According to PET-OMat-S (machine-learned potential), Zr5Mo (C2/m) (+2.4% biaxial strain in the (001) plane, other dimensions held) has a wavenumber of the lowest-lying optical phonon at the Brillouin zone centre (negative if imaginary) of 37.06 1/cm.
At the PET-MAD-S 1.6+D3(BJ) (machine-learned potential) level, rhombohedral FrYSe2 (R-3m, #166) shows a wavenumber of the lowest-lying optical phonon at the Brillouin zone centre (negative if imaginary) of 39.34 1/cm.
At the r2SCAN level, orthorhombic CaLaAuCu (Amm2, #38) (on the lattice of CaLaPdCu) shows a wavenumber of the lowest-lying optical phonon at the Brillouin zone centre (negative if imaginary) of 78.74 1/cm.
According to PBEsol, Sn3Ge3Si2 (Pmm2) has a wavenumber of the lowest-lying optical phonon at the Brillouin zone centre (negative if imaginary) of 39.01 1/cm.
According to MACE-MPA-0 (machine-learned potential), cubic Mg6WO8 (Fm-3m, #225) has a wavenumber of the lowest-lying optical phonon at the Brillouin zone centre (negative if imaginary) of 128.7 1/cm.
At the MACE-MPA-0+D3(BJ) (machine-learned potential) level, triclinic AlSeCl7 (P1, #1) (at 8 GPa) shows a wavenumber of the lowest-lying optical phonon at the Brillouin zone centre (negative if imaginary) of 72.44 1/cm.
According to PBEsol, AgCo2Al3 (P4/mmm) has a wavenumber of the lowest-lying optical phonon at the Brillouin zone centre (negative if imaginary) of 76.58 1/cm.
At the PBEsol level, orthorhombic CaIn2O4 (Cmcm, #63) (+1% biaxial strain in the (100) plane) shows a wavenumber of the lowest-lying optical phonon at the Brillouin zone centre (negative if imaginary) of 51.09 1/cm.
At the PBEsol level, cubic BaCaGe2O6 (Fm-3m, #225) (on the lattice of BaSrGe2O6) shows a wavenumber of the lowest-lying optical phonon at the Brillouin zone centre (negative if imaginary) of -165.3 1/cm.
According to MACE-MPA-0 (machine-learned potential), trigonal MgCd2Bi2 (P-3m1, #164) has a wavenumber of the lowest-lying optical phonon at the Brillouin zone centre (negative if imaginary) of 34.86 1/cm.
At the rVV10 level, orthorhombic NaSnBr3 (Cmc21, #36) shows a wavenumber of the lowest-lying optical phonon at the Brillouin zone centre (negative if imaginary) of 28.42 1/cm.
At the PET-OMat-S+D3(BJ) (machine-learned potential) level, HfZr4S3Se7 (P3m1) shows a wavenumber of the lowest-lying optical phonon at the Brillouin zone centre (negative if imaginary) of 16.82 1/cm.